First-principles data

Ni2TaSi (I4/mmm, tetragonal) was studied in r²SCAN, where its cell volume equals 201.1 Å³ and its number of atoms in the cell equals 16.
MgCu2VTe4 (I-42m, tetragonal) was studied in r2SCAN+rVV10, where its cell volume V (Z = 2) equals 446.5 Å³.
Cs4Br2IClF4 (Amm2, orthorhombic) was studied in SevenNet-l3i5 (machine-learned potential), where its unit-cell volume (24 atoms) equals 810.0 Å³.
Within EAM (force field), AgCu7 (P4/mmm) is found to have a volume of the conventional unit cell (8 atoms) of 100.4 Å³ and a volume per atom of 12.55 Å³.
K2LiVS4 (Fddd) was studied in GGA-PBEsol, where its conventional cell volume (Z = 8) equals 1593 Å³ and its volume per atom equals 24.89 Å³.
Within r2SCAN+rVV10, MgAlPO (Pna2_1, orthorhombic) is found to have a unit cell volume (Z = 4) of 251.0 Å³.
Within r2SCAN+U, kieserite-type NiSeO4·H2O is found to have a cell volume of 373.3 Å³ and a number of atoms in the cell of 36.
GdCd4O(BO3)3 (Cm, monoclinic) was studied in revPBE, where its unit cell volume (36 atoms) equals 461.5 Å³.
Within r²SCAN, Mg2PdAs (Fm-3m, cubic) is found to have a cell volume (Z = 4) of 276.6 Å³.
Within r²SCAN, InSe (P-3m1) is found to have a unit-cell volume of 123.4 Å³ and a number of formula units Z of 2.
LaTlSSe (R3m) was studied in HSE, where its unit cell volume (hexagonal axes, 12 atoms) equals 372.2 Å³.
Ti2Pb (P6_3/mmc, hexagonal) was studied in PET-OMat-S (machine-learned potential), where its conventional cell volume (Z = 2) equals 115.9 Å³.
Ba2BiZnO6 (Fm-3m, cubic) was studied in r²SCAN, where its unit cell volume equals 572.8 Å³, its number of formula units Z equals 4 and its volume per atom equals 14.32 Å³.
Within WC, ZrTiSi2O8 (Immm, orthorhombic) is found to have a volume of the unit cell of 234.4 Å³, a number of formula units Z of 2 and a volume per atom of 9.766 Å³.
Cu2ZnGeSe2S2 (C2, monoclinic) was studied in HSE03, where its conventional cell volume (Z = 2) equals 327.8 Å³.
CaPdCu4 (F-43m, cubic) was studied in PET-OMAD-S (machine-learned potential), where its cell volume (Z = 4) equals 338.1 Å³ and its volume per atom equals 14.09 Å³.